Within rVV10, Hf$_3$Te$_2$ (I4/mmm, No. 139) is found to have a volume of 26 Å³ per atom.